DFT results

| compound | symmetry | case | functional | remark | surface formation energy [J/m^2] |
|---|---|---|---|---|---|
| four-layer Aurivillius strontium bismuth titanate(311) surface | Cmc2_1 | - | r2SCAN meta-GGA | - | 0.93 |
| Nb5TiC4(100) surface | C2/m | outermost layer Nb2C, subsurface TiNbC2 | r2SCAN meta-GGA | - | 2.19 |
| InMgYTe3(010) surface | Cmcm | outermost layer In, subsurface 2 Te | r2SCAN+rVV10 | - | 0.23 |
| TiAlSrNaO5(1-10) surface | C2 | - | r2SCAN meta-GGA | - | 1.13 |
| Nb4O5(001) surface | P4_2/nmc | film thickness 7.2 Å | SG4 | doubtful: it includes the strain energy of another functional's geometry | 2.11 |
| BaCaTi2O6 | Pmc21 | (210) surface | r2SCAN meta-GGA | perhaps lowered by a distortion | 1.02 |
| BiGa2SbO8(010) surface | Cmmm | film thickness 10.0 Å | HSE06 hybrid DFT | doubtful: it includes the strain energy of another functional's geometry | 0.56 |
| IrMgNd4(110) surface | F-43m | outermost layer Mg, subsurface Ir, 5 Nd and Nd6Mg2Ir2 | r2SCAN meta-GGA | - | 1.05 |
| InPtMg2(11-26) surface | P6_3/mmc | - | r2SCAN meta-GGA | - | 1.03 |
| RhB | P63/mmc | (0001) surface, ending in half a plane of Rh over B | r2SCAN meta-GGA | - | 2.56 |
| Ti3SnC2 MAX phase | P63/mmc | (10-10) surface | r2SCAN meta-GGA | - | 1.86 |
| Fe6HfGe6(0001) surface | P6/mmm | - | r2SCAN meta-GGA | - | 1.34 |